Formula; Symmetry; Theory; Energy of formation [eV/atom]
RbCdP; P6̄m2; rSCAN; -0.4